YGeF7 [P21], electrons by HSE06 with spin–orbit coupling => Seebeck coefficient at 300 K (doping 1e+18 per cm³) -457 μV/K, Seebeck coefficient at 300 K (doping 1e+19 per cm³) -263 μV/K, Seebeck coefficient at 300 K (doping 1e+20 per cm³) -99 μV/K, Seebeck coefficient at 300 K (doping 1e+21 per cm³) -21 μV/K
Ba3SrTa2O9 [P63/mmc], holes by HSE06 with spin–orbit coupling => Seebeck coefficient at 300 K (doping 1e+18 per cm³) 643 μV/K, Seebeck coefficient at 300 K (doping 1e+19 per cm³) 445 μV/K, Seebeck coefficient at 300 K (doping 1e+20 per cm³) 250 μV/K, Seebeck coefficient at 300 K (doping 1e+21 per cm³) 78 μV/K
orthorhombic As₂Ba₂Mg [#36], free carriers (electrons) by r2SCAN with spin–orbit coupling => Seebeck coefficient at 300 K (doping 1e+18 per cm³) -413 μV/K, Seebeck coefficient at 300 K (doping 1e+19 per cm³) -222 μV/K, Seebeck coefficient at 300 K (doping 1e+20 per cm³) -78 μV/K, Seebeck coefficient at 300 K (doping 1e+21 per cm³) -34 μV/K
monoclinic AuSbTe [#15], free carriers (electrons) by HSE06 with spin–orbit coupling => Seebeck coefficient at 300 K (doping 1e+18 per cm³) -485 μV/K, Seebeck coefficient at 300 K (doping 1e+19 per cm³) -290 μV/K, Seebeck coefficient at 300 K (doping 1e+20 per cm³) -116 μV/K, Seebeck coefficient at 300 K (doping 1e+21 per cm³) -29 μV/K
rhombohedral BiCaO₃ [#146], free carriers (electrons) by HSE06 with spin–orbit coupling (remark: The electrons are so heavy that they may hop rather than move in bands, which the calculation assumes) => Seebeck coefficient at 300 K (doping 1e+18 per cm³) -772 μV/K, Seebeck coefficient at 300 K (doping 1e+19 per cm³) -574 μV/K, Seebeck coefficient at 300 K (doping 1e+20 per cm³) -376 μV/K, Seebeck coefficient at 300 K (doping 1e+21 per cm³) -180 μV/K
rhombohedral AgRhSe₂ [#166], free carriers (electrons) by HSE06 with spin–orbit coupling => Seebeck coefficient at 300 K (doping 1e+18 per cm³) -479 μV/K, Seebeck coefficient at 300 K (doping 1e+19 per cm³) -284 μV/K, Seebeck coefficient at 300 K (doping 1e+20 per cm³) -115 μV/K, Seebeck coefficient at 300 K (doping 1e+21 per cm³) -30 μV/K
ScPS4 [P-1], holes by r2SCAN with spin–orbit coupling => Seebeck coefficient at 300 K (doping 1e+18 per cm³) 601 μV/K, Seebeck coefficient at 300 K (doping 1e+19 per cm³) 403 μV/K, Seebeck coefficient at 300 K (doping 1e+20 per cm³) 213 μV/K, Seebeck coefficient at 300 K (doping 1e+21 per cm³) 78 μV/K
monoclinic AgAuSe₃Te [#11], holes in the valence band by r2SCAN with spin–orbit coupling (remark: The undoped crystal's own electrons and holes change the coefficient by 10 μV/K or more up to 10¹⁹ per cm³ at 300 K, up to 10²⁰ at 600 K and up to 10²⁰ at 900 K, and the second set's often at heavier doping and lower temperature too. Those values hang on the overlap, and on giving electrons and holes the same relaxation time. r2SCAN can close a real gap. HSE06 gives these bands a gap of 0.28 eV) => Seebeck coefficient at 300 K (doping 1e+18 per cm³) 21 μV/K, Seebeck coefficient at 300 K (doping 1e+19 per cm³) 63 μV/K, Seebeck coefficient at 300 K (doping 1e+20 per cm³) 78 μV/K, Seebeck coefficient at 300 K (doping 1e+21 per cm³) 28 μV/K
hexagonal Al₃BC [#194], free carriers (electrons) by HSE06 with spin–orbit coupling => Seebeck coefficient at 300 K (doping 1e+18 per cm³) -438 μV/K, Seebeck coefficient at 300 K (doping 1e+19 per cm³) -245 μV/K, Seebeck coefficient at 300 K (doping 1e+20 per cm³) -90 μV/K, Seebeck coefficient at 300 K (doping 1e+21 per cm³) -30 μV/K
monoclinic yttrium pentaphosphide [#11], free carriers (electrons) by HSE06 with spin–orbit coupling => Seebeck coefficient at 300 K (doping 1e+18 per cm³) -424 μV/K, Seebeck coefficient at 300 K (doping 1e+19 per cm³) -229 μV/K, Seebeck coefficient at 300 K (doping 1e+20 per cm³) -71 μV/K
monoclinic InSb₂Se [#12], free carriers (electrons) by r2SCAN with spin–orbit coupling (remark: The undoped crystal's own electrons and holes change the coefficient by 10 μV/K or more up to 10¹⁹ per cm³ at 300 K, up to 10²⁰ at 600 K and up to 10²⁰ at 900 K, and the second set's often at heavier doping and lower temperature too. Those values, of which some even have their sign reversed, hang on the overlap, and on giving electrons and holes the same relaxation time. r2SCAN can close a real gap. HSE06 gives these bands a gap of 0.17 eV) => Seebeck coefficient at 300 K (doping 1e+18 per cm³) 17 μV/K, Seebeck coefficient at 300 K (doping 1e+19 per cm³) -48 μV/K, Seebeck coefficient at 300 K (doping 1e+20 per cm³) -84 μV/K, Seebeck coefficient at 300 K (doping 1e+21 per cm³) -38 μV/K
orthorhombic CaCuScSeTe₂ [#63], free carriers (electrons) by HSE06 with spin–orbit coupling => Seebeck coefficient at 300 K (doping 1e+18 per cm³) -421 μV/K, Seebeck coefficient at 300 K (doping 1e+19 per cm³) -230 μV/K, Seebeck coefficient at 300 K (doping 1e+20 per cm³) -81 μV/K, Seebeck coefficient at 300 K (doping 1e+21 per cm³) -30 μV/K
hexagonal barium aluminum borate difluoride [#176], holes in the valence band by r2SCAN with spin–orbit coupling (remark: The holes are so heavy that they may hop rather than move in bands, which the calculation assumes) => Seebeck coefficient at 300 K (doping 1e+18 per cm³) 811 μV/K, Seebeck coefficient at 300 K (doping 1e+19 per cm³) 612 μV/K, Seebeck coefficient at 300 K (doping 1e+20 per cm³) 414 μV/K, Seebeck coefficient at 300 K (doping 1e+21 per cm³) 213 μV/K
monoclinic thallium(I) metaphosphate [#14], holes in the valence band by r2SCAN with spin–orbit coupling => Seebeck coefficient at 300 K (doping 1e+18 per cm³) 714 μV/K, Seebeck coefficient at 300 K (doping 1e+19 per cm³) 516 μV/K, Seebeck coefficient at 300 K (doping 1e+20 per cm³) 322 μV/K, Seebeck coefficient at 300 K (doping 1e+21 per cm³) 150 μV/K
PtGa [P213], electrons by HSE06 with spin–orbit coupling => Seebeck coefficient at 300 K (doping 1e+18 per cm³) 19 μV/K, Seebeck coefficient at 300 K (doping 1e+19 per cm³) 19 μV/K, Seebeck coefficient at 300 K (doping 1e+20 per cm³) 19 μV/K, Seebeck coefficient at 300 K (doping 1e+21 per cm³) 13 μV/K
Ba(H2PO2)2 [Ccce], holes by r2SCAN with spin–orbit coupling => Seebeck coefficient at 300 K (doping 1e+18 per cm³) 614 μV/K, Seebeck coefficient at 300 K (doping 1e+19 per cm³) 416 μV/K, Seebeck coefficient at 300 K (doping 1e+20 per cm³) 221 μV/K, Seebeck coefficient at 300 K (doping 1e+21 per cm³) 62 μV/K